Simulation summary

compound & space group & case & method & remark & result \\
\hline
TiVAl & C2/m, No. 12 & - & r²SCAN & - & modulus of rigidity 71.0 GPa; modulus of elasticity 178 GPa; Poisson's ratio (μ) 0.25; volumetric mass density 4.44 g cm⁻³; bulk modulus 120 GPa; universal anisotropy factor A$_U$ 1.6 \\
half-Heusler MgAgAs & - & - & HSE & - & theoretical minimum direct energy gap 0.16 eV; theoretical electronic band gap E$_g$ with SOC included 0.09 eV; theoretical smallest direct gap including spin–orbit coupling (SOC) 0.09 eV \\
NaUCl$_4$ & C2/m, No. 12 & - & r²SCAN+rVV10 shifted to the HSE06 gap & - & refractive index at 589 nm for light polarized at 42° to a 1.81; index of refraction at 589 nm for light polarized 30° from the c-axis 1.82; refractive index for 589 nm light polarised parallel to the b-axis 2.10 \\
CsAl2I7 & Pnma & - & r²SCAN & - & volumetric mass density 3.87 g cm⁻³; decomposition energy (negative if stable) 28 meV per atom; cohesive energy (E$_{coh}$) 2.67 eV/atom \\
Fe$_3$Ga$_2$Si$_3$ & P$\bar{1}$, No. 2 & - & r²SCAN & - & elastic stiffness constant C$_{11}$ 317 GPa; elastic stiffness constant C$_{12}$ 85.4 GPa; elastic stiffness constant C$_{13}$ 62.9 GPa; elastic stiffness constant C$_{22}$ 281 GPa; elastic stiffness constant C$_{23}$ 94.1 GPa; elastic stiffness constant C$_{33}$ 319 GPa \\
CuGa$_2$Te$_4$ & I$\bar{4}$2m, No. 121 & initial structure Fmm2 & r²SCAN & - & bulk modulus B 35 GPa \\
Zr$_2$GaSi & P2$_1$/m, No. 11 & - & r²SCAN & - & elastic stiffness constant C$_{46}$ 27.7 GPa \\
Ti4VIn3 & P4/mmm & (001) surface, ending in Ti over V and, on the other side, ending in In over Ti, In, Ti and In & r²SCAN & - & average surface energy 1.49 J m-2; mean tensile surface stress averaged over in-plane directions 2.4 N/m \\
PbTi$_2$O$_5$ & Pmmn, No. 59 & - & GGA-PBEsol & - & lowest zone-centre optic mode frequency (negative when imaginary) 37.90 cm⁻¹; mean electronic dielectric constant ε$_∞$ 5.244; n$_{avg}$ (long-wavelength limit, mean over directions) 2.290 \\
SrSi7P10 & P1 & (001) surface, ending in half a plane of P over P and Sr and, on the other side, ending in half a plane of P over Si & r²SCAN & - & average surface energy 0.74 J m-2; mean tensile surface stress averaged over in-plane directions 0.8 N/m \\
BaGdCo2O5 & P4/mmm & - & r²SCAN+U & metallic, and in good metals electrons carry most of the heat & B/G 2.09; speed of longitudinal sound waves 5.69 km/s; speed of sound (transverse waves) 3.07 km/s; average sound velocity 3.43 km/s; Debye characteristic temperature 437 K; lower limit of lattice thermal conductivity 1.2 W m-1 K-1 \\
SmCd$_2$ & P6/mmm, No. 191 & - & r²SCAN & - & 5d-projected local density of states at the Fermi level per eV per samarium atom 1.35; 4d-projected local density of states at the Fermi level per eV per cadmium atom 0.014 \\
TiAuZn4 & P6/mmm & - & r²SCAN & - & elastic stiffness constant C$_{11}$ 213 GPa; elastic stiffness constant C$_{12}$ 89.1 GPa; elastic stiffness constant C$_{13}$ 65.7 GPa; elastic stiffness constant C$_{33}$ 196 GPa; elastic stiffness constant C$_{44}$ 29.6 GPa \\
GdCo$_2$In & Pmma, No. 51 & - & r²SCAN & - & DOS(E$_F$) 0.60 per eV per atom \\
Rb2CeW3O12 & R-3m & - & r²SCAN & - & E$_f$ -2.54 eV/atom \\
Fe$_{4}$CeB$_{4}$ & #86 & - & r²SCAN & - & volumetric mass density 7.10 g cm⁻³ \\
Hf$_2$ZrW$_3$C$_6$ & C2/m, No. 12 & neutral tungsten vacancy (site 2 of 2), relative to the pure elements, supercell of 24 atoms & PET-OMat-S (machine-learned potential) & - & energy of formation 3.39 eV \\
Al2OTe2 & P-3m1 & Ge on Al's site & the study of a defect in HSE06 (with r²SCAN+rVV10's lattice and size correction) & - & HSE06 germanium donor ionization energy 1.52 eV; HSE06 defect acceptor level above the VBM 2.12 eV; HSE06 trap depth of the deepest defect level, relative to the nearest band edge 1.52 eV \\
ThTc$_2$Si$_2$ & I4/mmm, No. 139 & - & r²SCAN & - & CIELAB lightness 69; CIE 1976 a* coordinate 3; color parameter b* -3; C* value in CIELAB color space 4 \\
interface between Ba (110) and Al-terminated 312 MAX-type Ti$_3$AlC$_2$ (0001) & - & - & r²SCAN+rVV10 & - & work of separation 1.47 J m-2; contact angle (CA) 0 degrees; interface distance d$_{int}$ 2.77 Å \\
LaThN2 & R-3m & - & the Boltzmann equation for a metal (on r²SCAN's electron-phonon coupling, with PBEsol's spin-orbit correction) & - & electron MFP at 300 K (r²SCAN, incl. SOC correction if any) 6.5 nm; intrinsic (phonon-limited) resistivity ρ at 300 K 24.16 μΩ·cm; r2SCAN resistivity of a square wire of width 8 nm at 300 K, including any spin-orbit correction 42.7 μΩ·cm; Drude relaxation time at 300 K (r2SCAN, with any spin-orbit correction) 8.7 fs; ratio of worst-direction to best-direction resistivity in r2SCAN, after any SOC correction 1.04; minimum over directions of the phonon-limited resistivity ρ at 300 K (r2SCAN, with SOC correction if any) 23.86 μΩ·cm \\
WBrCl$_3$ & P$\bar{1}$, No. 2 & - & r²SCAN+U+rVV10 & - & one-dimensional rms displacement of W atoms at 298 K 0.122 Å; one-dimensional rms displacement of Br atoms at 298 K 0.140 Å; one-dimensional rms displacement of Cl atoms at 298 K 0.155 Å \\
L21 Co$_2$TaAl & - & double counting: fixed, bands: pbesol, kelvin: 600 & PBEsol+DMFT at 600 K with a fixed double counting, paramagnetic & - & band gap of the paramagnetic state from DMFT 0.0 eV; DMFT quasiparticle mass enhancement m*/m$_b$ 1.90; DMFT electronic specific heat coefficient per formula unit 19.8 mJ/(mol K²); largest screened local moment along one axis from paramagnetic DMFT 0.50 Bohr magnetons; maximum DMFT instantaneous local moment √⟨m_z²⟩ 1.45 Bohr magnetons \\
Al$_2$Ti$_7$O$_{15}$ & C2/m, No. 12 & (010) face, top layer Al$_2$Ti$_7$O$_{15}$, then Al$_2$Ti$_7$O$_{15}$ & r²SCAN & - & work function 3.63 eV \\
Pd2Ni & I4/mmm & +3% uniaxial strain along [001], other dimensions held & r²SCAN & - & total magnetic moment per atom 0.54 Bohr magnetons per atom \\
RuRb$_{2}$CsF$_{6}$ & #59 & - & r²SCAN & - & onset of opposite-spin states below the top of the valence band 0.42 eV; energy separation between the spin-up and spin-down conduction band minima 1.55 eV \\
Ag$_3$CuTeS & I2$_1$3, No. 199 & (110) face & r²SCAN+rVV10 & - & surface energy 0.43 J m-2 \\
Nb$_4$VMo & P$\bar{3}$m1, No. 164 & - & r²SCAN & - & magnetization 0.12 T; spin polarisation P(E$_F$) -14 % \\
ZrRhPt & P63/mmc & - & PET-MAD-S 1.6 (machine-learned potential) & - & E$_f$ -0.98 eV/atom \\
Sn$_5$Ge$_2$Pb$_3$ & R3m, No. 160 & - & DFT-LDA & - & E$_f$ 0.19 eV/atom \\
C$_{20}$H$_{16}$N$_2$ & P2$_1$, No. 4 & - & r²SCAN+rVV10 & - & average Bader volume of C 11.1 Å³; average Bader volume of H 6.7 Å³; average Bader volume of N 11.0 Å³ \\
ordered MoSe$_{0.5}$S$_{1.5}$ & P3m1, No. 156 & - & HSE06+SOC & - & undoped electrical conductivity over relaxation time at 600 K 8.3e-05 ×10¹⁸ per Ω m s; undoped electrical conductivity over relaxation time at 900 K 0.0059 ×10¹⁸ per Ω m s \\